Simulation summary

crystal, symmetry, case, method, remark, result
tetragonal ordered Hf0.2Ti0.8N(110) surface, "I4/mmm, no. 139", 6.4 Å thick layer, PBEsol, -, average DOS within approximately ±0.2 eV of the Fermi level 0.395 states/eV per atom
rhombohedral intermetallic SrCaPt3Zn, "R3m, no. 160", -, LDA, -, average DOS within approximately ±0.2 eV of the Fermi level 0.271 states/eV per atom
hexagonal titanium tantalum indium carbide (TiTaInC), "P63mc, no. 186", in the unit cell of TiVInC, WC, -, average DOS within approximately ±0.2 eV of the Fermi level 0.304 states/eV per atom
tetragonal intermetallic Mg2HfAl, "P4/mmm, no. 123", in the unit cell of Mg2HfIn, SCAN+rVV10, -, average DOS within approximately ±0.2 eV of the Fermi level 0.431 states/eV per atom; mean carrier speed at the Fermi energy 5.410 10⁵ m/s
trigonal Se4Te2V2Zr, "P3m1, no. 156", -, rev-vdW-DF2, -, average DOS within approximately ±0.2 eV of the Fermi level 0.623 states/eV per atom; spin polarisation near the Fermi level 54.15 %; highest spin moment of any atom 1.272 μ_B
NiCu, I41/amd, -, r²SCAN+rVV10, -, average DOS within approximately ±0.2 eV of the Fermi level 1.288 states/eV per atom; mean carrier speed at the Fermi energy 1.761 10⁵ m/s
orthorhombic intermetallic Ti2TaSn, "Cmcm, no. 63", -, optB88-vdW, -, average DOS within approximately ±0.2 eV of the Fermi level 0.901 states/eV per atom
hexagonal BiPSc2, "P63/mmc, no. 194", pressurized to 0.5 GPa, WC, -, average DOS within approximately ±0.2 eV of the Fermi level 0.522 states/eV per atom
cubic intermetallic NbCo2Pb, "Fm-3m, no. 225", -, rMGGAC, -, average DOS within approximately ±0.2 eV of the Fermi level 0.405 states/eV per atom; mean carrier speed at the Fermi energy 2.973 10⁵ m/s; spin polarisation near the Fermi level 96.42 %; highest spin moment of any atom 1.514 μ_B
tetragonal intermetallic Al2RuCu2, "I4/mmm, no. 139", in the unit cell of Al2CoCu2, vdW-DF, -, average DOS within approximately ±0.2 eV of the Fermi level 0.280 states/eV per atom
cubic intermetallic Ti2NbAu, "Fm-3m, no. 225", -, r2SCAN, -, average DOS within approximately ±0.2 eV of the Fermi level 0.601 states/eV per atom; mean carrier speed at the Fermi energy 3.141 10⁵ m/s; direction-averaged Drude plasma frequency 3.103 eV; (ρλ)_avg over directions 19.29 10⁻¹⁶ Ω m²
SrRh2B2N, I4/mmm, at 10 GPa, LAK, -, average DOS within approximately ±0.2 eV of the Fermi level 0.217 states/eV per atom
Rb3K2HgSb2, R-3m, -, LDA, -, average DOS within approximately ±0.2 eV of the Fermi level 0.490 states/eV per atom
rhombohedral intermetallic TiTa4, "R-3m, no. 166", -, r²SCAN+SOC, -, average DOS within approximately ±0.2 eV of the Fermi level 1.490 states/eV per atom
tetragonal intermetallic TiNi3Zn2(101) surface, "P4/mmm, no. 123", 10.5 Å thick layer, LDA, -, average DOS within approximately ±0.2 eV of the Fermi level 0.771 states/eV per atom
A15 Mo3Pt, "Pm-3n, no. 223", -, r2SCAN, doubtful, average DOS within approximately ±0.2 eV of the Fermi level 0.877 states/eV per atom